Calculated properties

r2SCAN+rVV10 run on Li₂WCl₆ in C2/m finished: theoretical minimum vertical gap between the valence and conduction bands = 0.45 eV